When electrons in CuScTiS4 (Imma) is calculated with r2SCAN+SOC (remark: The undoped crystal's own electrons and holes change the coefficient by 10 μV/K or more up to 10²⁰ per cm³ at 300 K, up to 10²⁰ at 600 K and up to 10²¹ at 900 K, and the second set's often at heavier doping and lower temperature too. Those values, of which some even have their sign reversed, hang on the overlap, and on giving electrons and holes the same relaxation time. r2SCAN can close a real gap. HSE06 gives these bands a gap of 0.34 eV), the highest power factor over relaxation time (300 K) is 6.6 ×10¹⁰ W/(m K² s), the highest power factor over relaxation time (600 K) is 18 ×10¹⁰ W/(m K² s) and the highest power factor over relaxation time (900 K) is 28 ×10¹⁰ W/(m K² s).
When LiNaSe (F-43m) is calculated with PET-OMat-S (machine-learned potential), the shear modulus (Hill average) is 10.11 GPa, the Young's modulus (Hill average) is 26.99 GPa, the elastic constant C11 is 49.83 GPa, the elastic constant C12 is 16.12 GPa, the elastic constant C44 is 7.08 GPa and the Poisson's ratio (Hill average) is 0.336.
We ran r2SCAN+rVV10 on TiInCu3Te4 (P21/m) and found that its quadrupole coupling size (Ti) is 3.15 MHz and its highest NQR line (Ti) is 0.657 MHz.
We ran r2SCAN on Mo3NbB4 (Amm2) and found that its states at the Fermi level per eV per atom of its element (Nb 4d) is 0.46, its states at the Fermi level per eV per atom of its element (Mo 4d) is 0.73 and its states at the Fermi level per eV per atom of its element (B 2p) is 0.084.
We ran r2SCAN on Rb5SbO5 (C2/c) and found that its electrons per atom (filled shells, Rb 4p) is 5.9, its band centre from the valence band top (filled shells, Rb 4p) is -10.40 eV, its electrons per atom (filled shells, Sb 5s) is 0.7, its band centre from the valence band top (filled shells, Sb 5s) is -6.64 eV, its electrons per atom (filled shells, Sb 5p) is 1.2 and its band centre from the valence band top (filled shells, Sb 5p) is -3.26 eV.
When a neutral vacant Sn site (Va(Sn)) in SnPdS (P213) (24-atom supercell, referenced to the pure elements) is calculated with LDA (remark: doubtful: it includes the strain energy of another functional's geometry), the formation energy is 3.33 eV.
We ran r2SCAN on ZrPO4F (C2/c) and found that its mean phonon frequency (Zr) is 231 cm-1, its mean phonon frequency (P) is 649 cm-1, its mean phonon frequency (O) is 505 cm-1 and its mean phonon frequency (F) is 292 cm-1.
When Mn2WSi (P4/mmm) is calculated with r2SCAN, the volume is 12.0 Å³ per atom.
When the (10-11) facet of Hg4MgO5 (P3m1) is calculated with r2SCAN+rVV10 (remark: perhaps lowered by a distortion), the surface energy is 0.77 J/m².
We ran r2SCAN+U on Mn2YBaO5 (P4/nmm) and found that its shear modulus is 71 GPa and its Young's modulus is 182 GPa.
When Rh(001) on HfO2(001) (baddeleyite structure) is calculated with r2SCAN+rVV10 with HSE06 band edges, the electron barrier is 2.22 eV.
When CoIr2W (I4/mmm) is calculated with MACE-MPA-0 (machine-learned potential), the volume is 14.0 Å³ per atom.
When ruthenium-99 Mössbauer spectra of Ru5Hf2MgB2 (P4/mbm) is calculated with r2SCAN, the mean isomer shift against Ru metal is -0.21 mm/s.
When AgIrTeO6 (P-31c) is calculated with r2SCAN, the vibrational free energy (50 K) is 64 meV/atom, the vibrational free energy (100 K) is 62 meV/atom, the vibrational free energy (200 K) is 51 meV/atom, the vibrational free energy (298 K) is 32 meV/atom, the vibrational free energy (600 K) is -61 meV/atom and the vibrational free energy (1000 K) is -240 meV/atom.
We ran r2SCAN on Cu6AlO8Cl (R-3m) and found that its formation energy is -1.11 eV per atom.
We ran r2SCAN on Zn5Ag2La (Immm) and found that its interband ε2 (3 eV) is 7.5 and its interband ε2 (5 eV) is 5.5.
We ran r2SCAN on InBiSe2 (R3m) and found that its rms displacement along one axis (Se, 0 K) is 4.9 pm, its rms displacement along one axis (Se, 300 K) is 13.1 pm, its rms displacement along one axis (In, 0 K) is 5.4 pm, its rms displacement along one axis (In, 300 K) is 17.0 pm, its rms displacement along one axis (Bi, 0 K) is 3.9 pm and its rms displacement along one axis (Bi, 300 K) is 12.8 pm.
We ran r2SCAN on Sc5O7 (P-1) and found that its bulk modulus is 142 GPa.
We ran r2SCAN on the (0001) facet of InY2 (P63/mmc) (terminated by Y over Y2In2) and found that its outer atoms move out from slab middle (Y) is -0.05 Å.
When AlB12C2 (Cm) (evaluated at temperature T = 300 K) is calculated with r2SCAN, the frequency below which heat is carried (50%) is 124 cm-1 and the frequency below which heat is carried (90%) is 344 cm-1.
We ran r2SCAN on the (100) facet of NiYSb (F-43m) (terminated by Ni over YSb, from the bulk band edges) and found that its surface electron affinity is 3.42 eV.
We ran r2SCAN on CrMnAgS4 (Imma) and found that its mean on site force constant (Ag) is 76 N/m, its mean on site force constant (Mn) is 172 N/m, its mean on site force constant (Cr) is 183 N/m and its mean on site force constant (S) is 140 N/m.
We ran r2SCAN on B2 nickel monoaluminide (Pm-3m) and found that its shear modulus is 84.4 GPa, its Young's modulus is 219 GPa, its Poisson ratio is 0.30, its density is 6.06 g/cm³, its hydrostatic bulk modulus is 178 GPa and its universal anisotropy index is 1.8. Experiment gives it a shear modulus of 71.5 GPa (B2, 298 K), a Young's modulus of 188 GPa (B2, polycrystal, 298 K, stoichiometric), a Poisson's ratio of 0.313 (298 K), a density of 5.88 g/cm³ and a bulk modulus of 166 GPa.
We ran r2SCAN on GaCuMgBa (R3m) and found that its absorption of a small sphere in water (400 to 700 nm) is 23 μm²/μm³ and its absorption of a small sphere in water (700 to 1350 nm) is 7.1 μm²/μm³.